compound & symmetry & method & result \\
\hline
cubic BaIr4Bi12 & Im-3 & r2SCAN+rVV10 & field gradient Vzz (Ba) 0.00 ×10²¹ V/m²; field gradient Vzz (Bi) -28.6 ×10²¹ V/m²; field gradient's asymmetry (Bi) 0.31; quadrupole coupling size (Bi) 292 MHz; highest NQR line (Bi) 48.3 MHz \\
Ba2Pd4Ge3Bi & P-4m2 & DFT (r2SCAN) & field gradient Vzz (Ba) -1.20 ×10²¹ V/m²; field gradient's asymmetry (Ba) 0.54; quadrupole coupling size (Ba) 6.85 MHz; highest NQR line (Ba) 3.59 MHz; field gradient Vzz (Bi) -52.5 ×10²¹ V/m²; field gradient's asymmetry (Bi) 0.00 \\
Fe2CoAl & P4mm & DFT (r2SCAN) & field gradient Vzz (Co) -0.95 ×10²¹ V/m²; field gradient's asymmetry (Co) 0.00; quadrupole coupling size (Co) 9.63 MHz; highest NQR line (Co) 2.06 MHz; field gradient Vzz (Al) 0.02 ×10²¹ V/m² \\
tetragonal Sr2Sc2Sb2S & I4/mmm & r2SCAN+rVV10 & field gradient Vzz (S) 2.11 ×10²¹ V/m²; field gradient's asymmetry (S) 0.00; quadrupole coupling size (S) 3.54 MHz; highest NQR line (S) 1.77 MHz \\
rhombohedral CsSmS2 & R-3m & r2SCAN+rVV10 & field gradient Vzz (Cs) -16.3 ×10²¹ V/m²; field gradient's asymmetry (Cs) 0.00; quadrupole coupling size (Cs) 1.35 MHz; highest NQR line (Cs) 0.289 MHz; field gradient Vzz (S) -0.09 ×10²¹ V/m²; field gradient's asymmetry (S) 0.00 \\
monoclinic CrRh3Ir2 & P2_1/m & DFT (r2SCAN) & field gradient Vzz (Cr) 1.15 ×10²¹ V/m²; field gradient's asymmetry (Cr) 0.28; quadrupole coupling size (Cr) 4.18 MHz; highest NQR line (Cr) 2.12 MHz \\
tetragonal Sr2Ir4ZnGe3 & P-4m2 & DFT (r2SCAN) & field gradient Vzz (Sr) 1.24 ×10²¹ V/m²; field gradient's asymmetry (Sr) 0.67; quadrupole coupling size (Sr) 9.14 MHz; highest NQR line (Sr) 1.47 MHz; field gradient Vzz (Zn) 0.88 ×10²¹ V/m²; field gradient's asymmetry (Zn) 0.00 \\
hexagonal Sc3Pd2CuIn3 & P-62m & DFT (r2SCAN) & field gradient Vzz (Sc) 1.76 ×10²¹ V/m²; field gradient's asymmetry (Sc) 0.17; quadrupole coupling size (Sc) 9.38 MHz; highest NQR line (Sc) 2.00 MHz; field gradient Vzz (Pd) 13.2 ×10²¹ V/m²; field gradient's asymmetry (Pd) 0.00 \\
tetragonal CaAg2Zn2 & I4/mmm & DFT (r2SCAN) & field gradient Vzz (Ca) 1.39 ×10²¹ V/m²; field gradient's asymmetry (Ca) 0.00; quadrupole coupling size (Ca) 1.37 MHz; highest NQR line (Ca) 0.293 MHz \\
HfPd7 & I4/mmm & DFT (r2SCAN) & field gradient Vzz (Hf) -2.06 ×10²¹ V/m²; field gradient's asymmetry (Hf) 0.00; quadrupole coupling size (Hf) 168 MHz; highest NQR line (Hf) 36.0 MHz \\
orthorhombic Ba3Ag9In2 & Immm & DFT (r2SCAN) & field gradient Vzz (In) 4.50 ×10²¹ V/m²; field gradient's asymmetry (In) 0.32; quadrupole coupling size (In) 84.0 MHz; highest NQR line (In) 13.9 MHz \\
Ba2LuInSe5 & Cmc21 & r2SCAN+rVV10 & field gradient Vzz (Lu) 5.01 ×10²¹ V/m²; field gradient's asymmetry (Lu) 0.22; quadrupole coupling size (Lu) 423 MHz; highest NQR line (Lu) 90.1 MHz; field gradient Vzz (In) 10.3 ×10²¹ V/m²; field gradient's asymmetry (In) 0.85 \\
hexagonal Ba(BF4)(PF6) & P-62m & DFT (r2SCAN) & field gradient Vzz (B) 0.075 ×10²¹ V/m²; field gradient's asymmetry (B) 0.75; quadrupole coupling size (B) 0.074 MHz; highest NQR line (B) 0.040 MHz; field gradient Vzz (P) -1.77 ×10²¹ V/m²; field gradient's asymmetry (P) 0.01 \\
rhombohedral ordered Sr2Ge0.5Si0.5 & R-3m & DFT (r2SCAN) & field gradient Vzz (Ge) 0.012 ×10²¹ V/m²; field gradient's asymmetry (Ge) 0.00; quadrupole coupling size (Ge) 0.059 MHz; highest NQR line (Ge) 0.010 MHz; field gradient Vzz (Si) -0.005 ×10²¹ V/m²; field gradient's asymmetry (Si) 0.00 \\
tetragonal Ta4FeP & P4/mcc & DFT (r2SCAN) & field gradient Vzz (Ta) 14.3 ×10²¹ V/m²; field gradient's asymmetry (Ta) 0.69; quadrupole coupling size (Ta) 1099 MHz; highest NQR line (Ta) 224 MHz; field gradient Vzz (Fe) 2.30 ×10²¹ V/m²; field gradient's asymmetry (Fe) 0.00 \\
orthorhombic VMoAl & Cmcm & DFT (r2SCAN) & field gradient Vzz (V) 2.18 ×10²¹ V/m²; field gradient's asymmetry (V) 0.51; quadrupole coupling size (V) 2.73 MHz; highest NQR line (V) 0.570 MHz; field gradient Vzz (Mo) -4.18 ×10²¹ V/m²; field gradient's asymmetry (Mo) 0.94 \\
monoclinic Pd4GaBi5 & C2/m & DFT (r2SCAN) & field gradient Vzz (Ga) 10.5 ×10²¹ V/m²; field gradient's asymmetry (Ga) 0.01; quadrupole coupling size (Ga) 43.2 MHz; highest NQR line (Ga) 21.6 MHz \\
NiZnBi & P21/m & DFT (r2SCAN) & field gradient Vzz (Ni) 3.48 ×10²¹ V/m²; field gradient's asymmetry (Ni) 0.06; quadrupole coupling size (Ni) 13.6 MHz; highest NQR line (Ni) 6.82 MHz; field gradient Vzz (Zn) 10.2 ×10²¹ V/m²; field gradient's asymmetry (Zn) 0.05 \\
tetragonal Ta2WFe & P4/mmm & DFT (r2SCAN) & field gradient Vzz (Fe) -1.98 ×10²¹ V/m²; field gradient's asymmetry (Fe) 0.00 \\
hexagonal V4GaPN2 & P-6m2 & DFT (r2SCAN) & field gradient Vzz (Ga) -13.9 ×10²¹ V/m²; field gradient's asymmetry (Ga) 0.04; quadrupole coupling size (Ga) 57.6 MHz; highest NQR line (Ga) 28.8 MHz; field gradient Vzz (P) -3.98 ×10²¹ V/m²; field gradient's asymmetry (P) 0.06 \\
tetragonal U2Ni3CuSi4 & P-4m2 & DFT (r2SCAN) & field gradient Vzz (Cu) -1.18 ×10²¹ V/m²; field gradient's asymmetry (Cu) 0.23; quadrupole coupling size (Cu) 6.30 MHz; highest NQR line (Cu) 3.18 MHz \\